r²SCAN+rVV10 run on triclinic C7H5Cl2NO (space group P-1, no. 2) finished: mean atoms-in-molecules (AIM) charge on C = 0.13 e, mean atoms-in-molecules (AIM) charge on H = 0.20 e, mean atoms-in-molecules (AIM) charge on O = -0.76 e, mean atoms-in-molecules (AIM) charge on N = -0.65 e, mean atoms-in-molecules (AIM) charge on Cl = -0.24 e
DFT-r2SCAN run on C15 Fe2Hf finished: mean atoms-in-molecules (AIM) charge on Hf = 1.30 e, mean atoms-in-molecules (AIM) charge on Fe = -0.65 e
DFT-r2SCAN run on hexagonal Fe7Ge4 (space group P-6m2, no. 187) finished: mean atoms-in-molecules (AIM) charge on Fe = 0.18 e, mean atoms-in-molecules (AIM) charge on Ge = -0.31 e
DFT-r2SCAN run on LiPtCd2 (space group Fm-3m) finished: mean atoms-in-molecules (AIM) charge on Li = 0.86 e, mean atoms-in-molecules (AIM) charge on Pt = -1.19 e, mean atoms-in-molecules (AIM) charge on Cd = 0.16 e
DFT-r2SCAN run on rhombohedral Sc8P3NS3 (space group R-3m, no. 166) finished: mean atoms-in-molecules (AIM) charge on Sc = 1.61 e, mean atoms-in-molecules (AIM) charge on P = -2.00 e, mean atoms-in-molecules (AIM) charge on N = -2.01 e, mean atoms-in-molecules (AIM) charge on S = -1.62 e
r²SCAN+rVV10 run on orthorhombic tantalum dioxybromide (space group Cmcm, no. 63) finished: mean atoms-in-molecules (AIM) charge on Ta = 2.94 e, mean atoms-in-molecules (AIM) charge on O = -1.20 e, mean atoms-in-molecules (AIM) charge on Br = -0.53 e
r²SCAN+rVV10 run on orthorhombic mercuric oxide finished: mean atoms-in-molecules (AIM) charge on Hg = 0.97 e, mean atoms-in-molecules (AIM) charge on O = -0.97 e
DFT-r2SCAN run on tetragonal Al4Nb2Sc (space group I4/mmm, no. 139) finished: mean atoms-in-molecules (AIM) charge on Sc = 1.51 e, mean atoms-in-molecules (AIM) charge on Nb = 0.00 e, mean atoms-in-molecules (AIM) charge on Al = -0.38 e
DFT-r2SCAN run on Mg4(CN2)N2 (space group Pnma) finished: mean atoms-in-molecules (AIM) charge on Mg = 1.70 e, mean atoms-in-molecules (AIM) charge on C = 1.69 e, mean atoms-in-molecules (AIM) charge on N = -2.12 e
DFT-r2SCAN run on PuAu2Zn3 (space group P6/mmm) finished: mean atoms-in-molecules (AIM) charge on Pu = 1.42 e, mean atoms-in-molecules (AIM) charge on Au = -0.92 e, mean atoms-in-molecules (AIM) charge on Zn = 0.14 e
DFT-r2SCAN run on tetragonal Au4MgLa2Si3 (space group P-4m2, no. 115) finished: mean atoms-in-molecules (AIM) charge on La = 1.62 e, mean atoms-in-molecules (AIM) charge on Mg = 1.56 e, mean atoms-in-molecules (AIM) charge on Au = -1.33 e, mean atoms-in-molecules (AIM) charge on Si = 0.17 e
r²SCAN+U run on trigonal CeCaRbBr6 (space group P-31c, no. 163) finished: mean atoms-in-molecules (AIM) charge on Rb = 0.88 e, mean atoms-in-molecules (AIM) charge on Ca = 1.57 e, mean atoms-in-molecules (AIM) charge on Ce = 2.01 e, mean atoms-in-molecules (AIM) charge on Br = -0.74 e
r²SCAN+rVV10 run on K3BAs2 (space group C2/c) finished: mean atoms-in-molecules (AIM) charge on K = 0.78 e, mean atoms-in-molecules (AIM) charge on B = -0.32 e, mean atoms-in-molecules (AIM) charge on As = -1.01 e
DFT-r2SCAN run on orthorhombic Ga9Pt2Sr3 (space group Immm, no. 71) finished: mean atoms-in-molecules (AIM) charge on Sr = 1.34 e, mean atoms-in-molecules (AIM) charge on Pt = -1.30 e, mean atoms-in-molecules (AIM) charge on Ga = -0.16 e
DFT-r2SCAN run on orthorhombic Co5HfP2 (space group Immm, no. 71) finished: mean atoms-in-molecules (AIM) charge on Hf = 1.83 e, mean atoms-in-molecules (AIM) charge on Co = -0.09 e, mean atoms-in-molecules (AIM) charge on P = -0.68 e
DFT-r2SCAN run on YMgNi2Ge2 (space group P-3m1) finished: mean atoms-in-molecules (AIM) charge on Y = 1.73 e, mean atoms-in-molecules (AIM) charge on Mg = 1.61 e, mean atoms-in-molecules (AIM) charge on Ni = -0.71 e, mean atoms-in-molecules (AIM) charge on Ge = -0.96 e